Calculated properties

Crystal, Symmetry, System, Functional, Remark, Result
hexagonal sodium niobium selenide NaNbSe₂, "P6̄m2, #187", -, HSE06, -, electron band mass 0.48 m₀
cuprite Cu₂O (111) grown on hexagonal ScAl₃C₃ (0001), -, -, r2SCAN+rVV10, -, work of separation per unit area 2.89 J/m^2; shortest interfacial contact distance 1.98 Å; interface dipole 2.80 eV
monoclinic Sr₂DySbO₆, "P2₁/c, #14", -, r²SCAN, -, root-mean-square displacement of Sr along one axis at 0 K 0.041 Å; root-mean-square displacement of Dy along one axis at 0 K 0.029 Å; root-mean-square displacement of Sb along one axis at 0 K 0.028 Å; root-mean-square displacement of O along one axis at 0 K 0.059 Å
tetragonal V-Co-Ru compound V₃CoRu₂, "P4/mmm, #123", 99Ru Mössbauer spectrum, r²SCAN, -, isomeric shift of ruthenium referred to Ru metal 0.11 mm/s; signed quadrupole coupling constant (QCC) of Ru 0.06 mm/s; electric field gradient (EFG) V_zz at ruthenium nuclei 0.75 ×10²¹ V/m²; Ru-site field-gradient asymmetry parameter 0.00
tetragonal cerium vanadium nitride Ce₃V₂N₆, "I4/mmm, #139", -, r²SCAN, -, average volume per atom 12.9 Å³ per atom
orthorhombic Y-Ir-In compound YIrIn₂, "Cmcm, #63", -, r²SCAN, -, CIELAB lightness L* 76; a* value 1; CIELAB b* 0.00; C* (CIELAB color) 1
cubic strontium rhodium titanium oxide Sr₂RhTiO₆, "Fm3̄m, #225", -, r²SCAN, -, real relative permittivity (n² − k²) at 633 nm 6.3; imaginary part of the relative permittivity at 633 nm 0.56
Hf6Co23, Fm-3m, (100) surface, r²SCAN, -, surface energy 2.45 J/m^2
hexagonal tantalum aluminum gallium phosphide Ta₆AlGaP, "P6̄, #174", -, HSEsol, -, D(E) averaged from about 0.2 eV below to about 0.2 eV above E_F 0.342 states/eV per atom
a-SiO₂-MgO-B₂O₃ (molar ratio 76.7:19.7:3.6), -, -, r2SCAN+rVV10, a learned potential made the glass, ρ 2.295 g/cm3; Young's modulus (Y) 66.357 GPa; cation coordination number (mean) 4.023; average bond distance 1.691 Å; formation energy E_f -2.925 eV/atom
tetragonal Sr₅OSe₄, "I4, #79", -, r2SCAN+rVV10, -, shear modulus of elasticity 31.1 GPa; Young's modulus (Y) 76.5 GPa; Poisson's ratio σ 0.23; mass density 4.58 g/cm3; bulk modulus (K) 47.0 GPa; universal anisotropy index A^U 0.39
Ge in place of Si at the interface of TiN(111) on Si(111), -, 1.95×10¹⁴ per cm², r²SCAN, an idealized interface; this method failed its lab check, interface segregation energy E_seg with respect to bulk Si -0.03 eV; n-SBH shift relative to the undoped interface -0.01 eV